Simulation summary

Within r²SCAN with HSE06 band edges, Fe_Zn in 4H-ZnS (site at 0 0 0, multiplicity 2, Wyckoff letter a) is found to have a no-phonon line energy for electron trapping by the defect in charge state +1 of 2.31 eV, a structural relaxation energy after a defect of charge +1 captures an electron of 0.28 eV, a mean phonon energy ħω for electron capture at q = +1 of 33 meV, a lower limit of the Huang-Rhys parameter for electron capture at q = +1 of 8.5, a classical electron capture barrier for charge state +1 of 3.76 eV and an emission peak energy for radiative electron capture in charge state +1 of 2.04 eV. Within DFT (r2SCAN), Co2AuAl3 (space group P4/mmm) is found to have a g(E_F) of 0.25 per eV per atom. ZrPd2Zn3 (space group P6/mmm) was studied in DFT (r2SCAN), where its real part of the relative permittivity at 633 nm equals -1.9 and its imaginary part of the relative permittivity at 633 nm equals 16. Ra3NCl3 (space group C2/m) was studied in r²SCAN+rVV10, where its formation energy from the elements equals -2.04 eV per atom. Within DFT (r2SCAN), CaBi2O4 (space group C2/m) is found to have an electronic part of the relative permittivity at the r²SCAN level of 4.68. LiTiIrSi (space group F-43m) was studied in DFT (r2SCAN), where its VB1–VB2 splitting equals 0.00 eV. CrNiIr2 (space group I4/mmm) was studied in DFT (r2SCAN), where its DOS at the Fermi level (SOC included) equals 0.95 per eV per atom and its cohesive energy per atom with spin-orbit coupling (SOC) equals 5.32 eV per atom. Within PBEsol+D3, Rb2SBr6 (space group Fm-3m) is found to have a CBM effective mass of 0.28 m₀.